Simulation summary

According to r²SCAN, marcasite-type RuP2 (Pnnm) has a r2SCAN anisotropy ratio (max/min) of the lattice thermal conductivity κL at 300 K of 1.0, a lowest directional κL at 300 K (r2SCAN) of 39.51 W/(m·K), a mean ratio of phonon line width to phonon frequency at 300 K (DFT-BTE, r2SCAN) of 0.4 %, a highest principal lattice thermal conductivity (LTC) at 300 K from an r2SCAN phonon BTE calculation of 41.26 W/(m·K), a thermal-conductivity-weighted median phonon mean free path at 300 K from r2SCAN BTE calculations of 81.8 nm and an average LTC at 300 K excluding isotope scattering, from r2SCAN Boltzmann transport calculations of 43.63 W/(m·K).